First-principles data

With r2SCAN, for the best-conducting or the mean polarisation, we obtain for LiN2W (P63/mmc, no. 194) an energy of the lowest plasmon for the best-conducting or the mean polarisation of 1.35 eV.
Calculations on Co2InLa (Pmma, no. 51) with r2SCAN meta-GGA yield a plasma frequency of 2.40 eV, a rms Fermi velocity of 2.45 ×10⁵ m/s, a resistivity times mean free path of 23.3 ×10⁻¹⁶ Ω m², a lowest plasma frequency of 1.80 eV, a highest plasma frequency of 2.67 eV and a resistivity times mean free path along best axis of 18.3 ×10⁻¹⁶ Ω m².